Calculated properties

Calculations on orthorhombic SnCdLi2S4 in Pmn2_1, #31 (temp. 300 K) with r²SCAN yield a median speed (heat carriers along the best direction) of 1.6 km/s and a median lifetime (heat carriers along the best direction) of 34 ps.

With r2SCAN with HSE06 band edges, we obtain for La on Ca's site in CaSe2O5 in Pbca (remark: further charges may be stable) a unpaired electrons (charge +1) of 0.00, a unpaired electrons (charge 0) of 1 and a unpaired electrons (charge -1) of 0.00.